First-principles data

r²SCAN+rVV10 predicts that GaRhBa2 [R3m] has a C_abs/V of a small sphere in water (400–700 nm) of 27 μm²/μm³ and a C_abs/V of a small sphere in water (700–1350 nm) of 8.3 μm²/μm³. r2SCAN meta-GGA predicts that CuPd4Ca2Sb3 [P-4m2] has a C_abs/V of a small sphere in water (400–700 nm) of 27 μm²/μm³ and a C_abs/V of a small sphere in water (700–1350 nm) of 8.5 μm²/μm³. r2SCAN meta-GGA gives AlGaHf4C2 [P-6m2] a C_abs/V of a small sphere in water (400–700 nm) of 15 μm²/μm³ and a C_abs/V of a small sphere in water (700–1350 nm) of 6.0 μm²/μm³. r2SCAN meta-GGA gives InAg2Sc3 [P4/mmm] a C_abs/V of a small sphere in water (400–700 nm) of 22 μm²/μm³ and a C_abs/V of a small sphere in water (700–1350 nm) of 7.7 μm²/μm³. r2SCAN meta-GGA gives AlInSc2 [Cmmm] a C_abs/V of a small sphere in water (400–700 nm) of 15 μm²/μm³ and a C_abs/V of a small sphere in water (700–1350 nm) of 6.9 μm²/μm³. r2SCAN meta-GGA gives IrRu2 [Pnma] a C_abs/V of a small sphere in water (400–700 nm) of 5.6 μm²/μm³ and a C_abs/V of a small sphere in water (700–1350 nm) of 3.2 μm²/μm³. r2SCAN meta-GGA gives In3Pd2La3 [C2/m] a C_abs/V of a small sphere in water (400–700 nm) of 22 μm²/μm³ and a C_abs/V of a small sphere in water (700–1350 nm) of 5.4 μm²/μm³. r2SCAN meta-GGA predicts that InSr2LiGe2 [Pnma] has a C_abs/V of a small sphere in water (400–700 nm) of 10 μm²/μm³ and a C_abs/V of a small sphere in water (700–1350 nm) of 1.8 μm²/μm³. r2SCAN meta-GGA predicts that ZnTi2ScN [P4/mmm] has a C_abs/V of a small sphere in water (400–700 nm) of 14 μm²/μm³ and a C_abs/V of a small sphere in water (700–1350 nm) of 4.5 μm²/μm³. r²SCAN+rVV10 gives Sn6AsSe3S2 [C2/m] a C_abs/V of a small sphere in water (400–700 nm) of 8.5 μm²/μm³ and a C_abs/V of a small sphere in water (700–1350 nm) of 2.7 μm²/μm³. r2SCAN meta-GGA predicts that GaIrLi2 [F-43m] has a C_abs/V of a small sphere in water (400–700 nm) of 20 μm²/μm³ and a C_abs/V of a small sphere in water (700–1350 nm) of 4.0 μm²/μm³. r2SCAN meta-GGA gives AlInNi4Zr2 [P-3m1] a C_abs/V of a small sphere in water (400–700 nm) of 12 μm²/μm³ and a C_abs/V of a small sphere in water (700–1350 nm) of 7.6 μm²/μm³.